First-principles data

r2SCAN gives SrMn2C2 [I4/mmm] a magnetic moment of 0.00 μB per atom.
r2SCAN+rVV10 gives Mg4SnO5 [P2_1/c] a formation energy per atom of -2.67 eV/atom.
r2SCAN+rVV10 gives P63/mmc C(0001) on Cmcm Ca3VN3(010) a shortest interatomic distance across the interface of 3.02 Å and an interface dipole of 2.02 eV.
r2SCAN gives In3Ga2Sn2 [C2/m] a smallest gallium–gallium separation d_min of 2.52 Å, a shortest Ga–Sn bond length of 2.85 Å, a shortest In–Ga bond length of 3.01 Å and a shortest In–Sn bond length of 3.16 Å.
r2SCAN+rVV10 predicts that C22H30O6S2 [P-1] has a shortest C–H bond length of 1.08 Å, a smallest carbon–carbon separation d_min of 1.33 Å, a shortest C–O bond length of 1.34 Å and a shortest O–S bond length of 1.44 Å.
r2SCAN+U gives KTh2V3O12 [C2/c] an average volume per atom of 14.6 Å³ per atom.
r2SCAN+U+rVV10 shifted to the HSE06 gap gives Co2InBr8 [C2/m] a calculated onset–gap separation (E_onset − E_gap) of 0.08 eV, a photon energy at which the direct absorption coefficient reaches 10 μm⁻¹ of 0.58 eV, a direct absorption coefficient at 589 nm of 0.85 per μm and a η_max of an ideal 0.5 μm thick solar cell (direct transitions only) of 11.9 %.
r2SCAN gives Cu3GeSe2S2 [Fmm2] an occupied Se 4p band centre relative to E_F of -3.58 eV, an occupation n_3p per S atom of 4.8 and an occupied S 3p band centre relative to E_F of -4.10 eV.
r2SCAN+U predicts that ZrVO4 [C2/m] has an electron density-of-states effective mass of 13 m_e, an effective density of states in the conduction band at 300 K of 1.1e+21 cm^-3, an energy of the next same-spin conduction band above the lowest conduction band of 0.00 eV, a m_h of 6.9 m_e, a hole density-of-states effective mass of 13 m_e and a N_v at 300 K of 1.1e+21 cm^-3.
r2SCAN+rVV10 gives SbAs3 [R3m] an unscreened free-electron (Drude) plasma energy of 2.36 eV, a first (lowest) plasmon energy of 17.99 eV, a solar absorptance of an opaque sample of 41 %, a luminous transmittance T_lum for a 10 nm thin film of 14 %, a spectral width of the indefinite-permittivity range of 0.00 eV and an average interband contribution to Im(ε) in the 800–2500 nm range of 38.
PBEsol gives the (100) surface of NaLi2CrO4 [I-42m] (7.5 Å film) an electronic DOS in a window of about ±0.2 eV centered on the Fermi energy of 0.440 states/eV per atom, a spin polarization around the Fermi energy of 99.98 % and a maximum atom-resolved spin moment of 1.104 Bohr magnetons.
r2SCAN gives the (100) surface of brannerite-type ZnV2O6 [C2/m] (ending in half a plane of Zn over O) a specific surface energy of 0.67 J m⁻².